DFT results

| crystal | space group | method | result |
|---|---|---|---|
| SrRh2As2 | I4/mmm | r²SCAN+rVV10 | conventional cell volume (10 atoms) 195.8 Å³; volume per atom 19.58 Å³ |
| W7Mo | P-4m2 | DFT-LDA | conventional cell volume (8 atoms) 124.8 Å³ |
| Te2Ti | P6_3mc, #186 | DFT-LDA | conventional cell volume (Z = 2) 150.9 Å³ |
| AgCa4Ru | C2/c, #15 | r2SCAN meta-GGA | conventional cell volume 701.3 Å³; number of formula units Z 4 |
| Ca2GeRh3 | R-3m, #166 | r2SCAN meta-GGA | conventional cell volume (hexagonal axes, 18 atoms) 316.4 Å³ |
| Mo5Nb3 | P-4m2, #115 | PET-OMAD-S (machine-learned potential) | conventional cell volume (8 atoms) 128.2 Å³; volume per atom 16.03 Å³ |
| PbFeGaO4 | C2 | r²SCAN+U | conventional cell volume (28 atoms) 432.3 Å³ |
| CsNa2RbSSe | Imm2, #44 | MACE-MPA-0 (machine-learned potential) | conventional cell volume (24 atoms) 759.3 Å³ |
| TaPd3Au4 | C2/m | r2SCAN meta-GGA | conventional cell volume 261.1 Å³; number of formula units Z 2 |
| NPt2Sr6 | P2_1/c, #14 | r2SCAN meta-GGA | conventional cell volume 566.1 Å³; number of atoms in the cell 18; volume per atom 31.45 Å³ |
| double perovskite In2MnNiO6 | - | SevenNet-0 (machine-learned potential) | conventional cell volume 217.6 Å³; number of atoms in the cell 20 |
| Al2GaN3 | Cmc2_1, #36 | HSE06 hybrid DFT | conventional cell volume 256.8 Å³; number of atoms in the cell 24; volume per atom 10.70 Å³ |
| O2Sn | Cc, #9 | PET-MAD-S 1.6 (machine-learned potential) | conventional cell volume (24 atoms) 520.1 Å³; volume per atom 21.67 Å³ |
| Ge4Mg3Pt3 | Im-3m, #229 | r2SCAN meta-GGA | conventional cell volume (Z = 4) 714.8 Å³; volume per atom 17.87 Å³ |
| Cu2AlGaO4 | P-3m1 | DFT (PBE) | conventional cell volume 86.53 Å³; number of formula units Z 1; volume per atom 10.82 Å³ |
| MgNiPdSn | F-43m, #216 | r2SCAN meta-GGA | conventional cell volume (Z = 4) 249.3 Å³ |
| Hf2O6PbSr | P4/mmm, #123 | SevenNet-0 (machine-learned potential) | conventional cell volume (Z = 1) 142.6 Å³; volume per atom 14.26 Å³ |
| WMo2Si6 | C222 | r2SCAN meta-GGA | conventional cell volume (18 atoms) 239.6 Å³; volume per atom 13.31 Å³ |
| LiPrTe | P4/nmm | r2SCAN meta-GGA | conventional cell volume 153.7 Å³; number of atoms in the cell 6; volume per atom 25.62 Å³ |
| SSe2Sn4Te | C2/m, #12 | HSE06 hybrid DFT | conventional cell volume 442.6 Å³; number of atoms in the cell 16 |
| B3GaP4 | P3m1, #156 | DFT-LDA | conventional cell volume (8 atoms) 105.2 Å³ |
| AlNi | Pmmn, #59 | r2SCAN meta-GGA | conventional cell volume 48.63 Å³; number of formula units Z 2 |
| HfSb | P2_13, #198 | r²SCAN-L | conventional cell volume 176.9 Å³; number of formula units Z 4 |
| AsW | I4_1md, #109 | DFT-LDA | conventional cell volume 126.6 Å³; number of atoms in the cell 8 |